Simulation summary

When ZrFe₂SrO₆ (P4/mmm) is calculated with DFT (PBEsol) (remark: another spin order may be lower), the net moment per formula unit is 4.24 μB. We ran r2SCAN+U on Mn₂GeO₄ (manganese(II) orthogermanate) (Pbam) and found that its net moment per formula unit is 0.00 μB. We ran r2SCAN meta-GGA on LaMnAsBi (I4/mmm) and found that its net moment per formula unit is 0.00 μB. We ran SOGGA on CoRh (P3̄m1) (remark: another spin order may be lower) and found that its net moment per formula unit is 1.76 μB. We ran r2SCAN meta-GGA on NbRuB (Cmcm) (remark: the magnetic order is undecided) and found that its net moment per formula unit is 1.0 μB. We ran r2SCAN meta-GGA on BeZnGe2As4 (I-4) and found that its net moment per formula unit is 0.00 μB. When Mo₂N (dimolybdenum nitride) (I4₁/amd) is calculated with B3LYP, the net moment per formula unit is 0.00 μB. When CoAs₂O₄ (P4₂/m) is calculated with r2SCAN+U, the net moment per formula unit is 0.00 μB. When CoTcTi₂B₂ (P2₁/m) is calculated with DFT (PBEsol), the net moment per formula unit is 0.00 μB. When EuSbO₂I (Cmcm) is calculated with r2SCAN meta-GGA, the net moment per formula unit is 7.0 μB. When PuPb₂KBr₈ (P2/m) is calculated with r2SCAN+U, the net moment per formula unit is 5.00 μB. When HfMnAl (Amm2) is calculated with r2SCAN meta-GGA, the net moment per formula unit is 1.00 μB.